When δ-LiAlO$_{2}$ is calculated with r2SCAN shifted to the HSE06 gap, the optical absorption edge at 1 μm⁻¹ (direct transitions only) is 8.32 eV, the calculated absorption threshold measured from the band-gap energy is 0.22 eV, the optical absorption edge at 10 μm⁻¹ (direct transitions only) is 8.76 eV, the 589 nm absorption coefficient due to k-conserving transitions is 0.00 per μm and the photovoltaic efficiency limit of a 0.5 μm film from direct optical transitions is 0.0 %.
We ran r2SCAN+U+rVV10 shifted to the HSE06 gap on Na2BaMnI6 in R3 and found that its optical absorption edge at 1 μm⁻¹ (direct transitions only) is 4.51 eV, its calculated absorption threshold measured from the band-gap energy is 0.13 eV, its optical absorption edge at 10 μm⁻¹ (direct transitions only) is 4.74 eV, its 589 nm absorption coefficient due to k-conserving transitions is 0.00 per μm and its photovoltaic efficiency limit of a 0.5 μm film from direct optical transitions is 0.0 %.
We ran r2SCAN+rVV10 shifted to the HSE06 gap on C32H36AsClNO4Rh in P1 and found that its optical absorption edge at 1 μm⁻¹ (direct transitions only) is 4.05 eV, its calculated absorption threshold measured from the band-gap energy is 0.00 eV, its optical absorption edge at 10 μm⁻¹ (direct transitions only) is 4.94 eV, its 589 nm absorption coefficient due to k-conserving transitions is 0.00 per μm and its photovoltaic efficiency limit of a 0.5 μm film from direct optical transitions is 0.0 %.
When AlVO$_{4}$ in I$\bar{4}$ is calculated with r2SCAN shifted to the HSE06 gap, the optical absorption edge at 1 μm⁻¹ (direct transitions only) is 5.18 eV, the calculated absorption threshold measured from the band-gap energy is 0.17 eV, the optical absorption edge at 10 μm⁻¹ (direct transitions only) is 5.21 eV, the 589 nm absorption coefficient due to k-conserving transitions is 0.00 per μm and the photovoltaic efficiency limit of a 0.5 μm film from direct optical transitions is 0.0 %.
When PaI$_{4}$ in C2/c is calculated with r2SCAN+rVV10 shifted to the HSE06 gap, the optical absorption edge at 1 μm⁻¹ (direct transitions only) is 2.87 eV, the calculated absorption threshold measured from the band-gap energy is 0.01 eV, the optical absorption edge at 10 μm⁻¹ (direct transitions only) is 4.42 eV, the 589 nm absorption coefficient due to k-conserving transitions is 0.00 per μm and the photovoltaic efficiency limit of a 0.5 μm film from direct optical transitions is 1.9 %.
When Rb$_{2}$K$_{3}$NpO$_{6}$ in C2/m is calculated with r2SCAN shifted to the HSE06 gap+SOC, the optical absorption edge at 1 μm⁻¹ (direct transitions only) is 3.43 eV, the calculated absorption threshold measured from the band-gap energy is 0.43 eV, the optical absorption edge at 10 μm⁻¹ (direct transitions only) is 4.62 eV, the 589 nm absorption coefficient due to k-conserving transitions is 0.00 per μm and the photovoltaic efficiency limit of a 0.5 μm film from direct optical transitions is 2.0 %.
When MgMnGaO$_{4}$ in P4$_{1}$22 is calculated with r2SCAN+U shifted to the HSE06 gap, the optical absorption edge at 1 μm⁻¹ (direct transitions only) is 3.17 eV, the calculated absorption threshold measured from the band-gap energy is 0.20 eV, the optical absorption edge at 10 μm⁻¹ (direct transitions only) is 4.72 eV, the 589 nm absorption coefficient due to k-conserving transitions is 0.00 per μm and the photovoltaic efficiency limit of a 0.5 μm film from direct optical transitions is 1.9 %.
We ran r2SCAN+rVV10 shifted to the HSE06 gap on In$_{2}$Sn$_{3}$F$_{8}$ in C2/c and found that its optical absorption edge at 1 μm⁻¹ (direct transitions only) is 3.54 eV, its calculated absorption threshold measured from the band-gap energy is 0.12 eV, its optical absorption edge at 10 μm⁻¹ (direct transitions only) is 3.95 eV, its 589 nm absorption coefficient due to k-conserving transitions is 0.00 per μm and its photovoltaic efficiency limit of a 0.5 μm film from direct optical transitions is 1.0 %.
When CaMgSi$_{2}$O$_{6}$ in C2/c is calculated with r2SCAN shifted to the HSE06 gap, the optical absorption edge at 1 μm⁻¹ (direct transitions only) is 6.98 eV, the calculated absorption threshold measured from the band-gap energy is 0.47 eV, the optical absorption edge at 10 μm⁻¹ (direct transitions only) is 8.16 eV, the 589 nm absorption coefficient due to k-conserving transitions is 0.00 per μm and the photovoltaic efficiency limit of a 0.5 μm film from direct optical transitions is 0.0 %.
We ran r2SCAN+U shifted to the HSE06 gap on BaVF$_{5}$ in C2/c and found that its optical absorption edge at 1 μm⁻¹ (direct transitions only) is 6.28 eV, its calculated absorption threshold measured from the band-gap energy is 2.60 eV, its optical absorption edge at 10 μm⁻¹ (direct transitions only) is 7.39 eV, its 589 nm absorption coefficient due to k-conserving transitions is 0.00 per μm and its photovoltaic efficiency limit of a 0.5 μm film from direct optical transitions is 0.1 %.
When AgZnIrF$_{6}$ in P$\bar{3}$1c is calculated with r2SCAN shifted to the HSE06 gap+SOC, the optical absorption edge at 1 μm⁻¹ (direct transitions only) is 4.00 eV, the calculated absorption threshold measured from the band-gap energy is 0.75 eV, the optical absorption edge at 10 μm⁻¹ (direct transitions only) is 5.09 eV, the 589 nm absorption coefficient due to k-conserving transitions is 0.00 per μm and the photovoltaic efficiency limit of a 0.5 μm film from direct optical transitions is 0.2 %.
We ran r2SCAN shifted to the HSE06 gap on K$_{2}$Cd(SeO$_{4}$)$_{2}$·2H$_{2}$O in P$\bar{1}$ and found that its optical absorption edge at 1 μm⁻¹ (direct transitions only) is 6.10 eV, its calculated absorption threshold measured from the band-gap energy is 0.88 eV, its optical absorption edge at 10 μm⁻¹ (direct transitions only) is 6.57 eV, its 589 nm absorption coefficient due to k-conserving transitions is 0.00 per μm and its photovoltaic efficiency limit of a 0.5 μm film from direct optical transitions is 0.0 %.